DFT (r2SCAN) gives EuAu5 (#191) a unscreened plasma energy of free electrons of 5.80 eV, a least unscreened plasma energy over polarisations of 4.59 eV, a plasmonic quality −ε1/ε2 at 633 nm of 0.45, a sunlight absorbed by an opaque piece of 33 %, a daylight through a 10 nm film of 40 % and a width of hyperbolic range of 0.00 eV.